Calculated properties

Tl2MgNiCl6 (space group No. 164) | r²SCAN+rVV10 | density: 4.97 g/cm3 | E_hull (compound itself excluded from the hull): 16 meV/atom | atomisation energy per atom: 3.43 eV atom⁻¹
LiZnGe (space group No. 129) | r²SCAN+rVV10 | density: 4.85 g/cm3 | E_hull (compound itself excluded from the hull): 75 meV/atom | atomisation energy per atom: 2.65 eV atom⁻¹ | DOS at the Fermi level: 0.24 per eV per atom
Mg6NiSi2 (space group No. 189) | PBE | density: 2.62 g/cm3 | E_hull (compound itself excluded from the hull): 118 meV/atom | atomisation energy per atom: 2.63 eV atom⁻¹ | DOS at the Fermi level: 0.39 per eV per atom
MgGa2O4 (space group No. 160) | r2SCAN | density: 5.28 g/cm3 | E_hull (compound itself excluded from the hull): 33 meV/atom | atomisation energy per atom: 5.04 eV atom⁻¹; vs observed: MgGa2O4 (spinel, Fd-3m): density = 5.298 g/cm³ (X-ray density)
KAlTiO4 (space group Pc), no spin | r2SCAN | density: 2.43 g/cm3 | atomisation energy per atom: 5.97 eV atom⁻¹
Co3Mn2O6(OH)4 (space group Cm) | r²SCAN+rVV10 | density: 5.21 g/cm3 | E_hull (compound itself excluded from the hull): 22 meV/atom | atomisation energy per atom: 4.63 eV atom⁻¹
vacancy-ordered double perovskite Rb2PdBr6 | optB86b-vdW | density: 4.56 g/cm3 | E_hull (compound itself excluded from the hull): -71 meV/atom
gamma-CuCl | r²SCAN+rVV10 | density: 4.36 g/cm3 | E_hull (compound itself excluded from the hull): 55 meV/atom | atomisation energy per atom: 3.30 eV atom⁻¹; vs observed: density = 4.136 g/cm³ (zincblende), cohesive energy = 3.16 eV per atom (heats of formation)
Ba2CdO2S (space group No. 186) | r2SCAN | density: 5.37 g/cm3 | E_hull (compound itself excluded from the hull): 29 meV/atom | atomisation energy per atom: 4.45 eV atom⁻¹
FeTe (space group No. 131) | r2SCAN | density: 5.23 g/cm3 | atomisation energy per atom: 3.12 eV atom⁻¹ | DOS at the Fermi level: 0.301 per eV per atom; vs observed: FeTe (P4/nmm): density = 6.8 g/cm³, cohesive energy = 650 kJ/mol (heats of formation)
KNa2AlF6 (space group No. 225) | r²SCAN+rVV10 | density: 2.54 g/cm3 | E_hull (compound itself excluded from the hull): 222 meV/atom | atomisation energy per atom: 4.48 eV atom⁻¹
VRuAs (space group P4/nmm) | r2SCAN | density: 8.43 g/cm3 | atomisation energy per atom: 4.97 eV atom⁻¹ | DOS at the Fermi level: 0.428 per eV per atom